First-principles data

Cr1 F8 V1 [P-1, no. 2] was studied in r2SCAN+U+rVV10, where its unit cell volume (40 atoms) equals 509.6 Å³ and its volume per atom equals 12.74 Å³.
TaTiSi4 [P2/c] was studied in PET-OMat-S (machine-learned potential), where its unit cell volume (12 atoms) equals 173.3 Å³ and its volume per atom equals 14.44 Å³.
As1 Ga2 Sb1 [R3m, no. 160] was studied in PBEsol, where its volume of the unit cell (hexagonal axes) equals 614.5 Å³, its number of formula units Z equals 6 and its volume per atom equals 25.61 Å³.
CoNiSn [P-62m] was studied in MACE-MPA-0 (machine-learned potential), where its cell volume equals 128.2 Å³ and its number of formula units Z equals 3.
Within r2SCAN+rVV10, Cs2TeSe3 [Cm] is found to have a unit cell volume of 487.1 Å³ and a number of atoms in the cell of 12.
B4 Cr3 Lu1 O12 [R32, no. 155] was studied in PBE+U, where its unit cell volume (hexagonal axes) equals 598.2 Å³, its number of formula units Z equals 3 and its volume per atom equals 9.970 Å³.
Within SevenNet-l3i5 (machine-learned potential), matlockite (PbFCl) is found to have a cell volume V of 126.7 Å³ and a number of atoms in the cell of 6.
InS (indium(II) sulfide) [P63/mmc, no. 194] was studied in rev-vdW-DF2, where its cell volume V equals 214.0 Å³ and its number of formula units Z equals 4.
Within HSE06, Co1 Cu3 Pd2 Sn2 [Pmmm, no. 47] is found to have a cell volume V of 116.0 Å³ and a number of atoms in the cell of 8.
Within PBE, C3 O8 Si1 [P3m1, no. 156] is found to have a cell volume V (12 atoms) of 187.2 Å³.
Co1 Ga5 Gd1 [P4/mmm, no. 123] was studied in r²SCAN, where its cell volume V (Z = 1) equals 119.7 Å³ and its volume per atom equals 17.10 Å³.
Within r²SCAN, NiTiSnS3 [P21/m] is found to have a conventional cell volume of 227.9 Å³ and a number of atoms in the cell of 12.
Bi1 Na1 S1 Se1 [R3m, no. 160] was studied in SevenNet-0 (machine-learned potential), where its volume of the unit cell (hexagonal axes) equals 311.6 Å³, its number of formula units Z equals 3 and its volume per atom equals 25.97 Å³.
Within LAK, PbPdPt2O6 [Cmmm] is found to have a cell volume of 260.5 Å³ and a number of formula units Z of 2.
Within PET-MAD-S 1.6 (machine-learned potential), C1 N1 Nb1 Ta1 [P3m1, no. 156] is found to have a unit cell volume (4 atoms) of 43.60 Å³ and a volume per atom of 10.90 Å³.
Cu2 O8 Sr5 [I4/mmm, no. 139] was studied in r²SCAN, where its unit-cell volume equals 424.2 Å³, its number of atoms in the cell equals 30 and its volume per atom equals 14.14 Å³.